First-principles data

Within DFT-PBE, cubic Y2IrAu (Fm-3m, #225) is found to have a unit cell volume (16 atoms) of 347.4 Å³. Within DFT-HSE06, NaBeNbO4 (I-4) is found to have a unit cell volume of 198.0 Å³ and a number of atoms in the cell of 14. hexagonal B2NP (P-6m2, #187) was studied in PBE+D3(BJ), where its unit cell volume equals 48.50 Å³, its number of atoms in the cell equals 4 and its volume per atom equals 12.12 Å³. 9R-ZnS was studied in SevenNet-l3i5+D3(BJ) (machine-learned potential), where its unit cell volume (hexagonal axes) equals 351.2 Å³ and its number of atoms in the cell equals 18. Within DFT-PBEsol, Cd2AsCl (R3m) is found to have a unit cell volume (hexagonal axes) of 345.3 Å³, a number of formula units Z of 3 and a volume per atom of 28.78 Å³. Within DFT-PBEsol, monoclinic Ta2WMoC2 (Pm, #6) is found to have a unit cell volume (6 atoms) of 77.48 Å³. orthorhombic Pb2TiSnO6 (Pmm2, #25) was studied in DFT-PBEsol, where its unit cell volume equals 131.5 Å³ and its number of formula units Z equals 1. tetragonal Mo2RuCu (P4mm, #99) was studied in r2SCAN+D3(BJ), where its unit cell volume (Z = 1) equals 56.00 Å³ and its volume per atom equals 14.00 Å³.